a learned potential, on slabs that it relaxed and DFT didn't run on LiO2Ta [R-3m] finished: ⟨γ⟩_Wulff (MLIP-relaxed slabs, not DFT-relaxed) = 1.89 J/m^2, relative area of the predominant {hkl} family on the equilibrium crystal shape (ECS), from MLIP-optimized slabs without DFT reoptimization = 32 %, flatness of the Wulff construction from slabs optimized with a machine-learned interatomic potential and not with DFT = 1.52, Wulff shape elongation (MLIP-relaxed slabs, no DFT relaxation) = 1, Wulff shape sphericity (MLIP-relaxed slabs, no DFT relaxation) = 0.91
a learned potential, on slabs that it relaxed and DFT didn't run on In2MgTe3 [R3m] finished: ⟨γ⟩_Wulff (MLIP-relaxed slabs, not DFT-relaxed) = 0.35 J/m^2, relative area of the predominant {hkl} family on the equilibrium crystal shape (ECS), from MLIP-optimized slabs without DFT reoptimization = 28 %, flatness of the Wulff construction from slabs optimized with a machine-learned interatomic potential and not with DFT = 1.2, Wulff shape elongation (MLIP-relaxed slabs, no DFT relaxation) = 1, Wulff shape sphericity (MLIP-relaxed slabs, no DFT relaxation) = 0.93
a learned potential, on slabs that it relaxed and DFT didn't run on NaScTe [I4/mmm] finished: ⟨γ⟩_Wulff (MLIP-relaxed slabs, not DFT-relaxed) = 0.47 J/m^2, relative area of the predominant {hkl} family on the equilibrium crystal shape (ECS), from MLIP-optimized slabs without DFT reoptimization = 52 %, flatness of the Wulff construction from slabs optimized with a machine-learned interatomic potential and not with DFT = 2.49, Wulff shape elongation (MLIP-relaxed slabs, no DFT relaxation) = 1, Wulff shape sphericity (MLIP-relaxed slabs, no DFT relaxation) = 0.81
a learned potential, on slabs that it relaxed and DFT didn't run on Hg2GaSn [I-42d], face: (0 0 1) finished: ⟨γ⟩_Wulff (MLIP-relaxed slabs, not DFT-relaxed) = 0.55 J/m^2, relative area of the predominant {hkl} family on the equilibrium crystal shape (ECS), from MLIP-optimized slabs without DFT reoptimization = 41 %, flatness of the Wulff construction from slabs optimized with a machine-learned interatomic potential and not with DFT = 1, Wulff shape elongation (MLIP-relaxed slabs, no DFT relaxation) = 1, Wulff shape sphericity (MLIP-relaxed slabs, no DFT relaxation) = 0.95, A({001})/A_total in the Wulff construction (slabs relaxed by MLIP only, not DFT) = 12 %